Computed values

| formula | space group | method | result |
|---|---|---|---|
| rhombohedral Sc4S | R-3m | optB88-vdW | cell volume (hexagonal axes, 15 atoms) 334.5 Å³; volume per atom 22.30 Å³ |
| tetragonal MgVPd2 | P4/mmm | PET-OMAD-S (machine-learned potential) | cell volume 58.14 Å³; number of formula units Z 1 |
| NdMo6S8 | R-3 | r2SCAN | cell volume (hexagonal axes, 45 atoms) 835.6 Å³ |
| L12 Ni3Ge | Pm-3m | r2SCAN | cell volume (Z = 1) 44.22 Å³ |
| orthorhombic BaSnS3 | Cmcm | PET-MAD-S 1.6 (machine-learned potential) | cell volume 498.0 Å³; number of formula units Z 4 |
| Ta3NbMo4 | P4/mmm | r2SCAN | cell volume (8 atoms) 133.4 Å³; volume per atom 16.68 Å³ |
| trigonal Cs2BaMnBr6 | P-3m1 | HSE06 | cell volume (10 atoms) 432.5 Å³ |
| ferroelectric RDP | Fdd2 | r²SCAN+rVV10 | cell volume 825.6 Å³; number of formula units Z 8 |